DFT results

1. Ag2Br6Sn (No. 225): LDA volume of the conventional unit cell (36 atoms) 973.5 Å³
2. Bi2AlS2Cl5 (P-1): r²SCAN+D4 unit cell volume 532.0 Å³, number of atoms in the cell 20, volume per atom 26.60 Å³
3. Tl4AlBr3Cl4 (P63): r²SCAN+rVV10 conventional cell volume (Z = 2) 758.9 Å³
4. S6Sn2V (No. 148): rVV10 volume of the conventional unit cell (hexagonal axes, 27 atoms) 588.3 Å³, volume per atom 21.79 Å³